Mg(Ga) in ordered In0.5Ga0.5N (I-42d, tetragonal) was studied in r²SCAN with HSE06 band edges, where its acceptor ionization energy (-1/0) equals 0.04 eV and its E_CBM - E(-1/0) equals 1.45 eV. O(N) in Ba2CaC6O6N6 (R-3, rhombohedral) was studied in HSE06 hybrid DFT, where its E(-1/+1) - E_VBM equals 4.45 eV and its E_CBM - E(-1/+1) equals 1.58 eV. Within r²SCAN with HSE06 band edges, Mg on Al's site in GaAl7O12 (R-3) (site 18f at 0.0 0.5 0.15) (remark: further charges may be stable) is found to have an acceptor ionization energy (-1/0) of 1.58 eV and an E_CBM - E(-1/0) of 5.82 eV. H(i) in ordered Hg0.75Zn0.25S (P-43m, cubic) was studied in r²SCAN+rVV10 with HSE06 band edges, where its E(0/+1) - E_VBM equals 1.04 eV and its donor ionization energy (0/+1) equals 0.00 eV. H(i) in ordered In0.75Al0.25As (P-43m, cubic) was studied in r²SCAN+rVV10 with HSE06 band edges, where its E(-1/+1) - E_VBM equals 0.81 eV and its E_CBM - E(-1/+1) equals 0.23 eV. Within HSE06 hybrid DFT, W(i) in Zn3WN4 (Pmn2_1, orthorhombic) is found to have an E(+5/+6) - E_VBM of 0.15 eV, an E_CBM - E(+5/+6) of 3.69 eV, an E(+3/+4) - E_VBM of 1.53 eV and an E_CBM - E(+3/+4) of 2.32 eV. Within HSE06 hybrid DFT, the (Mg(B) + V(N)) complex in boron nitride (F-43m, cubic) is found to have an E(+1/+2) - E_VBM of 0.64 eV, an E_CBM - E(+1/+2) of 5.16 eV, an E(0/+1) - E_VBM of 1.06 eV, a donor ionization energy (0/+1) of 4.73 eV, an acceptor ionization energy (-1/0) of 4.60 eV and an E_CBM - E(-1/0) of 1.19 eV. I(C) in cubic diamond (carbon) was studied in HSE06 hybrid DFT, where its E(+2/+3) - E_VBM equals 0.82 eV, its E_CBM - E(+2/+3) equals 4.49 eV, its E(+1/+2) - E_VBM equals 1.95 eV and its E_CBM - E(+1/+2) equals 3.35 eV. Within DD-RSH-CAM, H(i) in Ca4GeN4 (P2_1/c, monoclinic) is found to have an E(-1/+1) - E_VBM of 2.19 eV and an E_CBM - E(-1/+1) of 0.71 eV. Within r²SCAN with HSE06 band edges, C on O's site in Li2Mg2P3O9N (P213) (site 12b at -0.01 0.63 0.1) is found to have an E(+1/+2) - E_VBM of 2.24 eV, an E_CBM - E(+1/+2) of 5.22 eV, an E(0/+1) - E_VBM of 2.98 eV, a donor ionization energy (0/+1) of 4.47 eV, an acceptor ionization energy (-1/0) of 4.35 eV and an E_CBM - E(-1/0) of 3.10 eV. Within HSE06 hybrid DFT, H(i) in Tb3Cu3Sb4 (I-43d, cubic) (remark: 4f levels left out) is found to have an E(0/+1) - E_VBM of 0.58 eV and a donor ionization energy (0/+1) of 0.00 eV. Within HSE06 hybrid DFT, V(P) in ordered GaAs0.75P0.25 (P-43m, cubic) (remark: further charges may be stable) is found to have an E(+1/+3) - E_VBM of 0.19 eV, an E_CBM - E(+1/+3) of 1.48 eV, an E(-1/+1) - E_VBM of 0.84 eV, an E_CBM - E(-1/+1) of 0.83 eV, an E(-3/-1) - E_VBM of 1.60 eV and an E_CBM - E(-3/-1) of 0.07 eV.